First-principles data

formula  symmetry  theory  elastic constant C12 [GPa]  elastic constant C44 [GPa]  largest spin moment on one atom [μB]  Poisson's ratio (Hill average)  longitudinal speed of sound in a polycrystal [km/s]  transverse speed of sound in a polycrystal [km/s]
ScIrCoSn  #216  GGA-PBEsol  144.3  96.57  0.984  0.319  4.960  2.557